CuK4RbO2S (#123) by DD-r²SCANH => theoretical direct band gap 4.330 eV